We ran SCAN on ZrSnPtS4Se2 in Cm (remark: doubtful: it includes the strain energy of another functional's geometry) and found that its formation energy is -0.8 eV/atom.

We ran r2SCAN+U on NaFe(PO4)F in Pbcn and found that its formation energy is -2.4 eV/atom.

We ran r2SCAN+rVV10 on RbSbO2 in C2/c and found that its formation energy is -1.7 eV/atom.

We ran r2SCAN+rVV10 on K2NdSmS4 in P2/m and found that its formation energy is -2.2 eV/atom.

We ran DFT-r2SCAN on IrPd12Au3Sb16 in P-3m1 and found that its formation energy is -0.3 eV/atom.

We ran r2SCAN+rVV10 on CuIn5Se8 in P-42m and found that its formation energy is -0.6 eV/atom.

We ran DFT-r2SCAN on HgSb2 in Pna21 and found that its formation energy is 0.0 eV/atom.

When NaAlGe in P4/nmm is calculated with vdW-DF3-opt2, the formation energy is -0.2 eV/atom.

When Sn3Ge2Si7 in Cm is calculated with DFT-PBEsol, the formation energy is 0.1 eV/atom.

When a random alloy of SrW0.5Cr0.5O4 in I41/a is calculated with DFT-r2SCAN, the formation energy is -2.7 eV/atom.

When CdB2GeO6 in R-3 is calculated with SevenNet-0 (machine-learned potential), the formation energy is -2.0 eV/atom.

When BaMnN3 in Cmcm is calculated with DFT-r2SCAN, the formation energy is -0.6 eV/atom.